Simulation summary

[r2SCAN+D3(BJ)-ATM] tetragonal Rh2AlB2 (I4/mmm, No. 139): unit cell volume (Z = 2) = 109.0 Å³
[r2SCAN+rVV10] monoclinic TaWS4 (Cm, No. 8): unit-cell volume = 224.2 Å³, number of atoms in the cell = 12
[MACE-MPA-0 (machine-learned potential)] MnTiF6 (Fm-3m): unit cell volume (32 atoms) = 522.7 Å³
[r²SCAN] orthorhombic Y3Sc3Ni2 (Pmc21, No. 26): unit cell volume (Z = 2) = 376.6 Å³, volume per atom = 23.54 Å³